HSE06 hybrid DFT gives the (100) surface of Bi2O5Sr2 (Pnma) (O termination above Bi, from the bulk band edges) a surface ionization energy of 5.6 eV. r2SCAN meta-GGA predicts that InNiRhZn (Pmmm) has a real part of the dielectric constant at a wavelength of 633 nm of -4.4 and an ε2 at 633 nm of 17.